The (10-1) facet of Ca2AlMoO6 (calcium aluminum molybdenum oxide) (space group P21/c) (terminated by 2 O, with O beneath, from the bulk band edges) was studied in HSE06, where its VBM depth below vacuum equals 5.12 eV. The (100) facet of B20 PdGa (PdGa-terminated, with PdGa beneath) was studied in r²SCAN, where its direction-averaged surface stress (tensile positive) equals 1.2 N/m. The (101) facet of Li3In3SiTe4Se4 (space group P-4) was studied in r2SCAN+rVV10, where its surface energy equals 0.45 J m⁻². Within r2SCAN+SOC, P substituting for Te (site 1 of 2) in SrSn2Te3 (strontium tin telluride) (space group C2/m) (1 of 15 replaced) (remark: doubtful: it includes the strain energy of another functional's geometry) is found to have a substitution energy E_sub of 1.41 eV. Within r2SCAN with HSE06 band edges, the O self-interstitial in celestine (SrSO4) is found to have a double donor level (2+/+) above Ev of 0.58 eV, a double donor level (2+/+) below Ec of 7.51 eV, a donor level (+/0) above Ev of 1.47 eV, a donor level (+/0) below Ec of 6.62 eV, a transition level (0/2-) above Ev of 3.61 eV and a transition level (0/2-) below Ec of 4.49 eV. intermetallic Hf2Rh3Zn (space group P-3m1) was studied in r²SCAN, where its wavelength of the reflectance dip equals 550 nm and its reflectivity at the dip wavelength equals 38 %. Gd3Co11B4 (gadolinium cobalt boride) (space group P6/mmm) was studied in r²SCAN, where its boron electric field gradient (Vzz) equals -0.21 ×10²¹ V/m², its EFG asymmetry parameter η at the B site equals 0.00, its B quadrupolar coupling constant CQ (absolute value) equals 0.203 MHz and its highest NQR transition frequency for B equals 0.102 MHz. Within SevenNet-l3i5 (machine-learned potential), intermetallic Ti6IrNi (space group Pm-3) (remark: without LO-TO splitting) is found to have a highest optical phonon frequency at Γ of 294 cm-1. zinc blende InSb (space group F-43m) was studied in HSE06, where its computed energy band gap equals 0.37 eV. When it is measured, the band gap is 0.17 eV (sphalerite, 300 K, direct). Within r2SCAN with HSE06 band edges, a Se-on-S antisite defect in Cu2HgSiSe3S (space group Cm) (growth conditions giving the lowest defect formation energy) (remark: Its formation energy is below zero at every Fermi level, so either the crystal takes up this defect in bulk, or a competing phase that would limit it isn't listed) is found to have a formation energy E_f of the defect with charge 0 for a Fermi level at the top of the valence band of -0.11 eV. Within PET-OMAD-S (machine-learned potential), Ge4SnTe5 (space group Immm) is found to have a softest optical mode frequency at q = 0 (negative if unstable) of -67.38 cm-1. Lu8Ge3VO20 (space group P1) was studied in HSE06, where its computed Eg (direct) equals 2.98 eV. In on Cd's site in CdGaSbSe (space group R3m) was studied in r2SCAN+rVV10 with HSE06 band edges, where its donor level (+/0) above Ev equals 0.96 eV and its donor level (+/0) below Ec equals 0.01 eV. The (010) surface of Ba3SiO (space group Pnma) (ending in half a plane of Ba over O and, on the other side, ending in half a plane of Ba over BaSi) was studied in r2SCAN+rVV10, where its mean surface energy γ equals 0.82 J m⁻² and its mean direction-averaged surface stress (tensile positive) equals 0.3 N/m. BaMg2Sn2O7 (barium magnesium tin oxide) (space group I4/mmm) was studied in r²SCAN, where its Ba 5p electron count per atom (filled states) equals 5.9, its VBM-referenced center of mass of the occupied Ba 5p partial DOS equals -10.85 eV, its Sn 5s electron count per atom (filled states) equals 0.6, its VBM-referenced center of mass of the occupied Sn 5s partial DOS equals -6.88 eV, its Sn 5p electron count per atom (filled states) equals 0.9 and its VBM-referenced center of mass of the occupied Sn 5p partial DOS equals -4.19 eV. ScNiSi on 4H-SiC(0001) was studied in r2SCAN with HSE06 band edges (remark: this method failed its lab check), where its φBn equals 1.11 eV and its φBp equals 2.03 eV.